Task: estimate the r2SCAN+rVV10 result for C3H3NO2S2 (P21/c).
Answer: energy above the convex hull 550 meV atom⁻¹, cohesive energy per atom 4.27 eV per atom and ρ 1.92 g cm⁻³

Q: What does DFT (r2SCAN) give for RbZn4P3 (P4/mmm)?
A: The energy above the convex hull is 0.0 meV atom⁻¹, the cohesive energy per atom is 2.51 eV per atom and the ρ is 4.43 g cm⁻³.

Q: What does r2SCAN+rVV10 give for Cs2NaGdP2 (Ibam)?
A: The energy above the convex hull is 0.0 meV atom⁻¹, the cohesive energy per atom is 3.22 eV per atom and the ρ is 4.21 g cm⁻³.

Q: What does DFT (r2SCAN) give for Ca2MgPoO6 (P21/c)?
A: The energy above the convex hull is 0.0 meV atom⁻¹, the cohesive energy per atom is 4.81 eV per atom, the ρ is 5.47 g cm⁻³ and the E_form (SOC) is -2.231 eV per atom.

Q: What does r2SCAN+U+rVV10 give for C10H28Co2N2O18 (P-1)?
A: The energy above the convex hull is 164 meV atom⁻¹ and the ρ is 2.04 g cm⁻³.

Task: estimate the r2SCAN+U result for Pb2CeMnO6 (C2/m).
Answer: energy above the convex hull 119 meV atom⁻¹ and ρ 8.54 g cm⁻³

Task: estimate the DFT (r2SCAN) result for TlAgCeF6 (P-31c).
Answer: energy above the convex hull 91 meV atom⁻¹, cohesive energy per atom 4.43 eV per atom, ρ 5.04 g cm⁻³ and E_form (SOC) -2.832 eV per atom

Q: What does r2SCAN+rVV10 give for KTlPdBr4 (Pmmm)?
A: The energy above the convex hull is 7 meV atom⁻¹, the cohesive energy per atom is 2.97 eV per atom, the ρ is 4.81 g cm⁻³ and the E_form (SOC) is -0.988 eV per atom.

Task: estimate the DFT (r2SCAN) result for Sr2Cu2TeO6Br2 (P21/c).
Answer: energy above the convex hull 0.0 meV atom⁻¹, cohesive energy per atom 4.27 eV per atom, ρ 4.93 g cm⁻³ and E_form (SOC) -1.702 eV per atom

Q: What does r2SCAN+rVV10 give for Cs2KPaSe4 (P2/m)?
A: The energy above the convex hull is 0.0 meV atom⁻¹, the cohesive energy per atom is 4.10 eV per atom, the ρ is 4.98 g cm⁻³ and the E_form (SOC) is -1.590 eV per atom.

Q: What does DFT (r2SCAN) give for CsPm(SeO4)2 (P-3) (remark: 4f levels left out)?
A: The energy above the convex hull is 0.0 meV atom⁻¹ and the ρ is 3.91 g cm⁻³.

Task: estimate the r2SCAN+rVV10 result for C16H18O8Zn (C2).
Answer: energy above the convex hull 170 meV atom⁻¹, cohesive energy per atom 4.87 eV per atom and ρ 1.77 g cm⁻³

Task: estimate the r2SCAN+U result for Mg3VO4 (P2/c).
Answer: energy above the convex hull 4 meV atom⁻¹ and ρ 4.11 g cm⁻³

Q: What does r2SCAN+rVV10 give for NaBaSb (P-62m)?
A: The energy above the convex hull is 0.0 meV atom⁻¹, the cohesive energy per atom is 3.12 eV per atom, the ρ is 4.47 g cm⁻³ and the E_form (SOC) is -1.069 eV per atom.

Task: estimate the r2SCAN+U result for CsCoScF6 (C2/m).
Answer: energy above the convex hull 0.0 meV atom⁻¹ and ρ 3.83 g cm⁻³

Q: What does DFT (r2SCAN) give for K3EuSi3O8(OH)2 (Pnma)?
A: The energy above the convex hull is 0.0 meV atom⁻¹, the cohesive energy per atom is 5.31 eV per atom and the ρ is 3.21 g cm⁻³.